Calculated properties

[r2SCAN] Ca3Al2P4 in #58: volume of the conventional unit cell = 401.0 Å³, number of formula units Z = 2
[r2SCAN+U+rVV10] infinite-layer SrCuO2 in P4/mmm: volume of the conventional unit cell (Z = 1) = 52.20 Å³
[r2SCAN+rVV10] ThAsPo2 in Cmcm: volume of the conventional unit cell = 495.5 Å³, number of atoms in the cell = 16
[SevenNet-l3i5 (machine-learned potential)] VRu3 in #194: volume of the conventional unit cell (Z = 2) = 110.5 Å³, volume per atom = 13.81 Å³
[r2SCAN+rVV10] Ca3CdO in #221: volume of the conventional unit cell = 114.0 Å³, number of formula units Z = 1
[PET-MAD-S 1.6 (machine-learned potential)] AgAuGa2Se4 in #39: volume of the conventional unit cell = 800.6 Å³, number of atoms in the cell = 32
[HISS] Mg4S2SeTe in Cm: volume of the conventional unit cell = 414.3 Å³, number of atoms in the cell = 16
[r2SCAN+D4] PrIrBr in #164: volume of the conventional unit cell (6 atoms) = 172.1 Å³, volume per atom = 28.69 Å³
[BEEF-vdW] NaBaZr2O6 in P4/mmm: volume of the conventional unit cell (10 atoms) = 149.5 Å³
[HSE06+D3] Cu2ZrCl6 in #148: volume of the conventional unit cell (hexagonal axes) = 659.2 Å³, number of atoms in the cell = 27
[r2SCAN+rVV10] Li5Hg2Bi in #123: volume of the conventional unit cell (Z = 1) = 146.9 Å³
[r2SCAN+U] Ni2FeOF5 in P-421m: volume of the conventional unit cell = 399.6 Å³, number of formula units Z = 4